Calculated properties

* YCu3Al2 in Cmmm: r2SCAN volume of the unit cell 187.9 Å³, number of formula units Z 2
* B4NAs3 in Pmm2: PET-OMat-S (machine-learned potential) volume of the unit cell (Z = 1) 94.43 Å³
* Au7Ge in Fm-3m: sX-LDA volume of the unit cell (Z = 4) 556.3 Å³, volume per atom 17.39 Å³
* CaNiSnN2 in P21/m: r2SCAN volume of the unit cell 1014 Å³, number of atoms in the cell 80, volume per atom 12.67 Å³